Q: What does r²SCAN+rVV10 give for V₂O₃(OH) [Pm, monoclinic]?
A: The formation energy is -2.36 eV per atom.

Task: estimate the r²SCAN+rVV10 result for CoFeCl4 [Imma].
Answer: formation energy -1.11 eV per atom